Simulation summary

- AgBa5 (P4/mmm, #123), substitutional Mg on the Ag site, substituted fraction x = 1/4: SevenNet-l3i5 (machine-learned potential) energy of substitution 0.6 eV
- PtRhNi4 (P4/mmm, #123): r²SCAN + spin-orbit coupling magnetocrystalline anisotropy energy per unit volume 1.38 MJ/m³, magnetic anisotropy energy (MAE) 0.13 meV per magnetic atom, magnetic anisotropy field H_K 4.9 T, magnetic hardness parameter κ 1.84, theoretical limit of the magnetic energy product (BH)_max 102 kJ/m³, spin-only saturation magnetization μ₀M_s 0.72 T
- InNa3Rb2Br6 (C2/m, #12): r²SCAN+rVV10 shifted to the HSE06 gap refractive index along the b axis at 589 nm 1.84, principal refractive index at 589 nm (axis inclined 50° to c) 1.84, real part of the refractive index at 589 nm with the electric field 34° off the a axis 1.87
- Cu2YLa (P4/mmm, #123), neutral vacant La site, 32 atoms per supercell: PBEsol density of states within about 0.4 eV of the Fermi energy 0.833 states/eV per atom
- Y2RhCu (P21/m): r2SCAN spectral width of the indefinite-permittivity range 0.00 eV, ⟨ε_2^inter⟩ (800–2500 nm) 30
- Cu4ZrSe4 (I-42m): r2SCAN K_0 67 GPa
- Nb2Zr2C3 (R-3m, #166): r2SCAN average volume per atom 14 Å³/atom
- TiV2Ru (Immm): r2SCAN mean Ti Bader volume 9.8 Å3, mean V Bader volume 12.6 Å3, mean Ru Bader volume 20.6 Å3
- R-3m Th3N4(0001) on I-42d CuInS2(101): r²SCAN+rVV10 with HSE06 band edges VBO (film relative to the substrate) -0.0474 eV, CBO (film relative to the substrate) 0.999 eV
- Ru2MoHf3 (P4/mmm, #123): PBEsol K_0 199 GPa
- CuIrSr2N (P4/mmm, #123): r2SCAN volume-normalized absorption cross section of a small nanosphere in water (400–700 nm) 22 μm²/μm³, volume-normalized absorption cross section of a small nanosphere in water (700–1350 nm) 6.1 μm²/μm³
- ZrMg2O4 (C2/m, #12): r2SCAN average volume per atom 13 Å³/atom
- SrAu2S4 (I41/a): r2SCAN 1D u_rms(Sr) at 0 K 0.046 angstrom, 1D u_rms(Au) at 0 K 0.033 angstrom, 1D u_rms(S) at 0 K 0.051 angstrom
- NbTiSbO6 (P-1, #2): r2SCAN high-frequency dielectric constant ε_∞ 5.88, lattice contribution to the static dielectric constant 39.9, optical refractive index 2.42, n_max − n_min 0.157, reflectivity below the band gap 0.173, α_el 16.4 Å³ per formula unit
- Pb4SnSe4Te (R-3m): r2SCAN (remark: doubtful) hole effective mass (harmonic mean over directions) 0.115 m₀
- Rb3Li2NpCl9 (P-3m1): r²SCAN+U ΔH_f -2.2 eV atom⁻¹
- Y3Ba2Si2O8F5 (Pba2, #32): r2SCAN shear modulus 45.5 GPa, elastic modulus 118 GPa, ν 0.30, calculated density 4.77 g/cm^3, bulk modulus under hydrostatic loading 95.0 GPa, universal anisotropy 0.26
- CrMoV2 (F-43m, #216), +3% equibiaxial strain in (001), other strain components zero: PET-OMat-S (machine-learned potential) lowest optical phonon frequency at Γ (imaginary shown as negative) 202.4 cm⁻¹
- Ba20As11 (P-1, #2): r²SCAN+rVV10 electron count per formula unit in the interstitial region 0.33
- Ni3Ta2S8 (Pbam, #55), (010) facet, S termination above Ni and S: r2SCAN half the trace of the surface stress tensor (tensile positive) 0.2 N/m
- V2O5 (Pnma, #62), element: O: r2SCAN mean screening shift of the O 1s core level 0.82 eV
- AuFr (Fm-3m, #225): r2SCAN calculated density 6.97 g/cm^3, formation energy ΔE_cp relative to the most competing phases 63 meV/atom
- Mo2Y2Si2C (C2/m, #12): r2SCAN average volume per atom 18 Å³/atom
- AlGaS3 (Cc, #9): r2SCAN C11 58.1 GPa, C12 18.6 GPa, C13 17.4 GPa, C22 61.5 GPa, C23 22.9 GPa, C33 109 GPa